DFT results

At the HSE level, Cu2ZnSiS2Te2 (No. 5) ((001) biaxial strain, ε = +1.5%) shows a lowest optical phonon frequency at Γ (imaginary shown as negative) of 66.93 1/cm. At the r2SCAN+rVV10 level, the Ag (110)/Nb2O5 (001) interface, lattice match 4 (remark: this method failed a lab check: work of separation) shows a work of separation (WoS) of 0.585 J/m².